We ran r²SCAN on trigonal Na$_4$Mg(SCN)$_6$ [P$\bar{3}$1c] and found that its field gradient Vzz (N) is -3.76 ×10²¹ V/m², its field gradient's asymmetry (N) is 0.18, its quadrupole coupling size (N) is 1.86 MHz, its highest NQR line (N) is 1.48 MHz, its field gradient Vzz (S) is 21.4 ×10²¹ V/m² and its field gradient's asymmetry (S) is 0.10.

When cubic perovskite strontium metasilicate is calculated with r²SCAN, the field gradient Vzz (Sr) is 0.00 ×10²¹ V/m², the field gradient Vzz (Si) is 0.00 ×10²¹ V/m², the field gradient Vzz (O) is 11.8 ×10²¹ V/m², the field gradient's asymmetry (O) is 0.00, the quadrupole coupling size (O) is 7.31 MHz and the highest NQR line (O) is 2.19 MHz.

We ran r²SCAN on AgGa2Sn2 [P4/mbm] and found that its field gradient Vzz (Ag) is 4.74 ×10²¹ V/m², its field gradient's asymmetry (Ag) is 0.00, its field gradient Vzz (Ga) is -3.74 ×10²¹ V/m², its field gradient's asymmetry (Ga) is 0.37, its quadrupole coupling size (Ga) is 15.5 MHz and its highest NQR line (Ga) is 7.91 MHz.

When CaWF5 [C2/c] is calculated with r2SCAN+U, the field gradient Vzz (Ca) is -3.13 ×10²¹ V/m², the field gradient's asymmetry (Ca) is 0.23, the quadrupole coupling size (Ca) is 3.09 MHz, the highest NQR line (Ca) is 0.658 MHz, the field gradient Vzz (W) is 21.6 ×10²¹ V/m² and the field gradient's asymmetry (W) is 0.94.

We ran r2SCAN+rVV10 on orthorhombic ordered FeTe$_{0.75}$Se$_{0.25}$ [Imm2] and found that its field gradient Vzz (Fe) is 4.30 ×10²¹ V/m², its field gradient's asymmetry (Fe) is 0.88, its field gradient Vzz (Se) is 5.00 ×10²¹ V/m² and its field gradient's asymmetry (Se) is 0.48.

When SrMgPd2Al [I-4m2] is calculated with r²SCAN, the field gradient Vzz (Sr) is 4.38 ×10²¹ V/m², the field gradient's asymmetry (Sr) is 0.00, the quadrupole coupling size (Sr) is 32.3 MHz, the highest NQR line (Sr) is 5.38 MHz, the field gradient Vzz (Mg) is 0.78 ×10²¹ V/m² and the field gradient's asymmetry (Mg) is 0.00.

We ran r²SCAN on tetragonal WPd$_5$Ag$_2$ [I4/mmm] and found that its field gradient Vzz (W) is -3.57 ×10²¹ V/m², its field gradient's asymmetry (W) is 0.00, its field gradient Vzz (Ag) is -1.45 ×10²¹ V/m² and its field gradient's asymmetry (Ag) is 0.00.

When trigonal Au$_6$In$_2$Sb [P$\bar{3}$m1] is calculated with r²SCAN, the field gradient Vzz (In) is 16.3 ×10²¹ V/m², the field gradient's asymmetry (In) is 0.00, the quadrupole coupling size (In) is 304 MHz and the highest NQR line (In) is 50.7 MHz.

When Ni7CuZn4 [P-1] is calculated with r²SCAN, the field gradient Vzz (Cu) is 1.81 ×10²¹ V/m², the field gradient's asymmetry (Cu) is 0.49, the quadrupole coupling size (Cu) is 9.62 MHz and the highest NQR line (Cu) is 5.00 MHz.

We ran r2SCAN+rVV10 on tetragonal AgAlSiSe$_4$ [I$\bar{4}$] and found that its field gradient Vzz (Ag) is 3.70 ×10²¹ V/m², its field gradient's asymmetry (Ag) is 0.00, its field gradient Vzz (Al) is -0.121 ×10²¹ V/m², its field gradient's asymmetry (Al) is 0.00, its quadrupole coupling size (Al) is 0.429 MHz and its highest NQR line (Al) is 0.129 MHz.

When monoclinic Ca$_3$BiP [C2/c] is calculated with r2SCAN+rVV10, the field gradient Vzz (Bi) is 8.51 ×10²¹ V/m², the field gradient's asymmetry (Bi) is 0.74, the quadrupole coupling size (Bi) is 86.8 MHz and the highest NQR line (Bi) is 13.8 MHz.

We ran r²SCAN on orthorhombic LaAuGa [Pnma] and found that its field gradient Vzz (La) is 1.99 ×10²¹ V/m², its field gradient's asymmetry (La) is 0.25, its quadrupole coupling size (La) is 9.90 MHz, its highest NQR line (La) is 2.11 MHz, its field gradient Vzz (Ga) is 7.08 ×10²¹ V/m² and its field gradient's asymmetry (Ga) is 0.04.

When SrAu4Sn [F-43m] is calculated with r²SCAN, the field gradient Vzz (Sr) is 0.00 ×10²¹ V/m² and the field gradient Vzz (Sn) is 0.00 ×10²¹ V/m².

We ran r²SCAN on hexagonal Tb$_2$Mn$_3$Cu$_9$P$_7$ [P$\bar{6}$] and found that its field gradient Vzz (Mn) is -1.09 ×10²¹ V/m², its field gradient's asymmetry (Mn) is 0.68, its quadrupole coupling size (Mn) is 8.69 MHz and its highest NQR line (Mn) is 2.42 MHz.

When trigonal CaCd$_2$P$_2$ [P$\bar{3}$m1] is calculated with r²SCAN, the field gradient Vzz (Ca) is 0.46 ×10²¹ V/m², the field gradient's asymmetry (Ca) is 0.00, the quadrupole coupling size (Ca) is 0.455 MHz, the highest NQR line (Ca) is 0.098 MHz, the field gradient Vzz (Cd) is 3.95 ×10²¹ V/m² and the field gradient's asymmetry (Cd) is 0.00.

We ran r²SCAN on tetragonal HfNb$_2$Zn [P4/mmm] and found that its field gradient Vzz (Hf) is -9.78 ×10²¹ V/m², its field gradient's asymmetry (Hf) is 0.00, its quadrupole coupling size (Hf) is 797 MHz, its highest NQR line (Hf) is 171 MHz, its field gradient Vzz (Nb) is -1.39 ×10²¹ V/m² and its field gradient's asymmetry (Nb) is 0.28.